{"formula": "ordered Sn₀.₅Ge₀.₅Te", "sg": "No. 6", "case": "p-type carriers", "xc": "r²SCAN + spin-orbit coupling", "remark": "The undoped crystal's own electrons and holes change the coefficient by 10 μV/K or more up to 10¹⁸ per cm³ at 300 K, up to 10¹⁹ at 600 K and up to 10¹⁹ at 900 K, and the second set's often at heavier doping and lower temperature too. Those values hang on the gap, and on giving electrons and holes the same relaxation time. r2SCAN usually makes a gap too narrow. HSE06 gives these bands a gap of 0.16 eV", "maximum power factor per unit relaxation time (PF/τ) at room temperature [×10¹⁰ W/(m K² s)]": 18, "maximum power factor per unit relaxation time (PF/τ) at 600 K [×10¹⁰ W/(m K² s)]": 53, "maximum power factor per unit relaxation time (PF/τ) at 900 K [×10¹⁰ W/(m K² s)]": 86}
{"formula": "La₃Ga₅SnO₁₄", "sg": "No. 150", "case": "p-type carriers", "xc": "r²SCAN + spin-orbit coupling", "maximum power factor per unit relaxation time (PF/τ) at room temperature [×10¹⁰ W/(m K² s)]": 13, "maximum power factor per unit relaxation time (PF/τ) at 600 K [×10¹⁰ W/(m K² s)]": 16, "maximum power factor per unit relaxation time (PF/τ) at 900 K [×10¹⁰ W/(m K² s)]": 15}
{"formula": "ordered Cd₀.₂₅Zn₀.₇₅O", "sg": "No. 31", "case": "negative charge carriers (e⁻)", "xc": "HSE06 + spin-orbit coupling", "maximum power factor per unit relaxation time (PF/τ) at room temperature [×10¹⁰ W/(m K² s)]": 1.9, "maximum power factor per unit relaxation time (PF/τ) at 600 K [×10¹⁰ W/(m K² s)]": 5.4, "maximum power factor per unit relaxation time (PF/τ) at 900 K [×10¹⁰ W/(m K² s)]": 9.7}
{"formula": "SrCaYBiO₆", "sg": "No. 2", "case": "negative charge carriers (e⁻)", "xc": "r²SCAN + spin-orbit coupling", "maximum power factor per unit relaxation time (PF/τ) at room temperature [×10¹⁰ W/(m K² s)]": 8.6, "maximum power factor per unit relaxation time (PF/τ) at 600 K [×10¹⁰ W/(m K² s)]": 27, "maximum power factor per unit relaxation time (PF/τ) at 900 K [×10¹⁰ W/(m K² s)]": 43}
{"formula": "Al₂TiO₅", "sg": "No. 36", "case": "p-type carriers", "xc": "r²SCAN + spin-orbit coupling", "maximum power factor per unit relaxation time (PF/τ) at room temperature [×10¹⁰ W/(m K² s)]": 25, "maximum power factor per unit relaxation time (PF/τ) at 600 K [×10¹⁰ W/(m K² s)]": 40, "maximum power factor per unit relaxation time (PF/τ) at 900 K [×10¹⁰ W/(m K² s)]": 46}
{"formula": "Ca₃Ga₂P₄", "sg": "No. 15", "case": "negative charge carriers (e⁻)", "xc": "HSE06 + spin-orbit coupling", "maximum power factor per unit relaxation time (PF/τ) at room temperature [×10¹⁰ W/(m K² s)]": 23, "maximum power factor per unit relaxation time (PF/τ) at 600 K [×10¹⁰ W/(m K² s)]": 43, "maximum power factor per unit relaxation time (PF/τ) at 900 K [×10¹⁰ W/(m K² s)]": 55}
{"formula": "Sr₂Sb₂O₂Se₃", "sg": "No. 12", "case": "negative charge carriers (e⁻)", "xc": "r²SCAN + spin-orbit coupling", "remark": "The undoped crystal's own electrons and holes change the coefficient by 10 μV/K or more up to 10¹⁸ per cm³ at 900 K, and the second set's often at heavier doping and lower temperature too. Those values hang on the gap, and on giving electrons and holes the same relaxation time. r2SCAN usually makes a gap too narrow. HSE06 gives these bands a gap of 1.12 eV", "maximum power factor per unit relaxation time (PF/τ) at room temperature [×10¹⁰ W/(m K² s)]": 13, "maximum power factor per unit relaxation time (PF/τ) at 600 K [×10¹⁰ W/(m K² s)]": 36, "maximum power factor per unit relaxation time (PF/τ) at 900 K [×10¹⁰ W/(m K² s)]": 59}
{"formula": "HgGa₄P₄Se", "sg": "No. 160", "case": "p-type carriers", "xc": "r²SCAN + spin-orbit coupling", "remark": "The undoped crystal's own electrons and holes change the coefficient by 10 μV/K or more up to 10¹⁸ per cm³ at 900 K, and the second set's often at heavier doping and lower temperature too. Those values hang on the gap, and on giving electrons and holes the same relaxation time. r2SCAN usually makes a gap too narrow. HSE06 gives these bands a gap of 1.53 eV", "maximum power factor per unit relaxation time (PF/τ) at room temperature [×10¹⁰ W/(m K² s)]": 3.3, "maximum power factor per unit relaxation time (PF/τ) at 600 K [×10¹⁰ W/(m K² s)]": 9.7, "maximum power factor per unit relaxation time (PF/τ) at 900 K [×10¹⁰ W/(m K² s)]": 17}
{"formula": "CuAu-I ordered In₀.₅Ga₀.₅As", "case": "p-type carriers", "xc": "r²SCAN + spin-orbit coupling", "remark": "The undoped crystal's own electrons and holes change the coefficient by 10 μV/K or more up to 10¹⁸ per cm³ at 600 K and up to 10¹⁹ at 900 K, and the second set's often at heavier doping and lower temperature too. Those values, of which some even have their sign reversed, hang on the gap, and on giving electrons and holes the same relaxation time. r2SCAN usually makes a gap too narrow. HSE06 gives these bands a gap of 0.59 eV", "maximum power factor per unit relaxation time (PF/τ) at room temperature [×10¹⁰ W/(m K² s)]": 7.3, "maximum power factor per unit relaxation time (PF/τ) at 600 K [×10¹⁰ W/(m K² s)]": 27, "maximum power factor per unit relaxation time (PF/τ) at 900 K [×10¹⁰ W/(m K² s)]": 54}
{"formula": "Ba3P4", "sg": "Fdd2", "case": "electrons", "xc": "r²SCAN + spin-orbit coupling", "remark": "The undoped crystal's own electrons and holes change the coefficient by 10 μV/K or more up to 10¹⁸ per cm³ at 600 K and up to 10¹⁹ at 900 K, and the second set's often at heavier doping and lower temperature too. Those values hang on the gap, and on giving electrons and holes the same relaxation time. r2SCAN usually makes a gap too narrow. HSE06 gives these bands a gap of 1.09 eV", "maximum power factor per unit relaxation time (PF/τ) at room temperature [×10¹⁰ W/(m K² s)]": 7.5, "maximum power factor per unit relaxation time (PF/τ) at 600 K [×10¹⁰ W/(m K² s)]": 22, "maximum power factor per unit relaxation time (PF/τ) at 900 K [×10¹⁰ W/(m K² s)]": 35}
{"formula": "CaCO3", "sg": "P321", "case": "electrons", "xc": "r²SCAN + spin-orbit coupling", "maximum power factor per unit relaxation time (PF/τ) at room temperature [×10¹⁰ W/(m K² s)]": 7.9, "maximum power factor per unit relaxation time (PF/τ) at 600 K [×10¹⁰ W/(m K² s)]": 19, "maximum power factor per unit relaxation time (PF/τ) at 900 K [×10¹⁰ W/(m K² s)]": 23}
{"formula": "Ag₃BiS₃", "sg": "No. 161", "case": "negative charge carriers (e⁻)", "xc": "HSE06 + spin-orbit coupling", "maximum power factor per unit relaxation time (PF/τ) at room temperature [×10¹⁰ W/(m K² s)]": 8.6, "maximum power factor per unit relaxation time (PF/τ) at 600 K [×10¹⁰ W/(m K² s)]": 18, "maximum power factor per unit relaxation time (PF/τ) at 900 K [×10¹⁰ W/(m K² s)]": 25}
{"formula": "Ba₂Ag₂AsP", "sg": "No. 187", "case": "negative charge carriers (e⁻)", "xc": "HSE06 + spin-orbit coupling", "maximum power factor per unit relaxation time (PF/τ) at room temperature [×10¹⁰ W/(m K² s)]": 21, "maximum power factor per unit relaxation time (PF/τ) at 600 K [×10¹⁰ W/(m K² s)]": 59, "maximum power factor per unit relaxation time (PF/τ) at 900 K [×10¹⁰ W/(m K² s)]": 97}
{"formula": "Ag₂BeGeS₄", "sg": "No. 82", "case": "negative charge carriers (e⁻)", "xc": "HSE06 + spin-orbit coupling", "maximum power factor per unit relaxation time (PF/τ) at room temperature [×10¹⁰ W/(m K² s)]": 5.0, "maximum power factor per unit relaxation time (PF/τ) at 600 K [×10¹⁰ W/(m K² s)]": 15, "maximum power factor per unit relaxation time (PF/τ) at 900 K [×10¹⁰ W/(m K² s)]": 25}
{"formula": "LaTiSbO₆", "sg": "No. 149", "case": "negative charge carriers (e⁻)", "xc": "r²SCAN + spin-orbit coupling", "maximum power factor per unit relaxation time (PF/τ) at room temperature [×10¹⁰ W/(m K² s)]": 5.0, "maximum power factor per unit relaxation time (PF/τ) at 600 K [×10¹⁰ W/(m K² s)]": 12, "maximum power factor per unit relaxation time (PF/τ) at 900 K [×10¹⁰ W/(m K² s)]": 15}
{"formula": "Y₂GeO₅", "sg": "No. 15", "case": "negative charge carriers (e⁻)", "xc": "HSE06 + spin-orbit coupling", "maximum power factor per unit relaxation time (PF/τ) at room temperature [×10¹⁰ W/(m K² s)]": 2.8, "maximum power factor per unit relaxation time (PF/τ) at 600 K [×10¹⁰ W/(m K² s)]": 7.7, "maximum power factor per unit relaxation time (PF/τ) at 900 K [×10¹⁰ W/(m K² s)]": 14}